DFT results

Nb3SI3Br4 in P3m1 by r2SCAN+rVV10 → single-layer strain on separation from the parent crystal 0.0 %, bulk layer spacing d 6.54 angstrom, shortest interlayer contact 3.80 angstrom